{"compound": "Ba5SiO4Cl6", "space_group": "C2/c, No. 15", "method": "r2SCAN shifted to the HSE06 gap", "refractive index extrapolated to infinite wavelength": 1.73, "high-frequency relative permittivity": 3.00, "refractive index n (λ = 589 nm)": 1.75, "double refraction at long wavelengths": 0.015, "optical anisotropy Δn (589 nm)": 0.015, "ν_d": 49}
{"compound": "PtSSe/PbFI van der Waals heterostructure", "method": "r2SCAN+rVV10 with HSE06 band edges", "remark": "this method failed a lab check: barrier for holes", "valence band step from PtSSe to PbFI [eV]": -0.976}
{"compound": "NaScS2", "space_group": "R-3m", "method": "r²SCAN", "electron Fröhlich parameter α_e": 1.78, "conduction-band polaron binding energy [meV]": 81, "conduction-band polaron mass [mₑ]": 1.1, "hole polaron coupling constant (Froehlich alpha)": 1.74, "polaron binding energy E_p (holes) [meV]": 78, "m* (hole polaron) [mₑ]": 1.1}
{"compound": "MnCo8", "space_group": "I4/mmm, No. 139", "method": "r²SCAN", "volume [Å³/atom]": 11.2}
{"compound": "PtBiTe", "space_group": "Pmn21, No. 31", "method": "HSE06", "lowest zone-center optical phonon frequency (negative if imaginary) [cm-1]": 55.82}
{"compound": "Ti2TaO6", "space_group": "P42nm, No. 102", "method": "r2SCAN+U", "ratio of bulk to shear moduli (K/G)": 2.15, "longitudinal speed of sound [km/s]": 7.73, "v_t [km/s]": 4.14, "mean acoustic wave velocity [km/s]": 4.63, "θ_D [K]": 618, "minimum lattice thermal conductivity κ_min [W m⁻¹ K⁻¹]": 1.8}
{"compound": "CaAgZn", "space_group": "C2/m, No. 12", "method": "r²SCAN", "shear elastic modulus [GPa]": 17.5, "elastic modulus [GPa]": 47.3, "Poisson's ratio": 0.35, "calculated density [g cm⁻³]": 5.41, "bulk modulus (K) [GPa]": 52.2, "A^U": 0.49}
{"compound": "BiSbTe2S", "space_group": "R3m, No. 160", "system": "300 K", "method": "r2SCAN+rVV10", "a-axis phonon thermal conductivity κ_ph [W m⁻¹ K⁻¹]": 1.9, "LTC along the b-axis [W m⁻¹ K⁻¹]": 1.9, "LTC along the c-axis [W m⁻¹ K⁻¹]": 0.52}
{"compound": "ZrFeAl", "space_group": "Imma, No. 74", "method": "r²SCAN", "total magnetic moment per atom [μB per atom]": 0.47}
{"compound": "AgInGeS4", "space_group": "I-4, No. 82", "method": "r2SCAN+rVV10 and r2SCAN", "electron Fröhlich parameter α_e": 0.729, "conduction-band polaron binding energy [meV]": 20, "conduction-band polaron mass [mₑ]": 0.29, "hole polaron coupling constant (Froehlich alpha)": 1.79, "polaron binding energy E_p (holes) [meV]": 50, "average LO phonon energy [meV]": 28}
{"compound": "Zn2V4O9", "space_group": "P-1, No. 2", "method": "r2SCAN+U", "compression modulus [GPa]": 203}
{"compound": "Ti5NbC3", "space_group": "C2/m, No. 12", "method": "r²SCAN", "calculated density [g cm⁻³]": 5.05, "decomposition energy (negative if stable) [meV per atom]": 49, "cohesion energy [eV per atom]": 6.56, "D(E_F) [per eV per atom]": 0.47}
{"compound": "ordered Ga0.5Al0.5N", "space_group": "Pna21, No. 33", "system": "neutral missing N atom, nitrogen-rich environment", "method": "r²SCAN", "formation energy [eV]": 5.17}
{"compound": "Y3AuZn8", "space_group": "R3m", "method": "r²SCAN", "calculated band gap [eV]": 0.00}
{"compound": "amorphous 36.4In2O3–37.8SiO2–22.4WO3–3.5Ga2O3 (mol%)", "method": "r2SCAN with HSE06's shift", "remark": "a learned potential made the glass", "calculated Tauc band gap [eV]": 3.877, "n(633 nm)": 1.881}
{"compound": "Co4Ni3", "space_group": "P63/m, No. 176", "method": "r²SCAN", "C11 [GPa]": 360, "C12 [GPa]": 167, "C13 [GPa]": 136, "C33 [GPa]": 418, "C44 [GPa]": 90.6}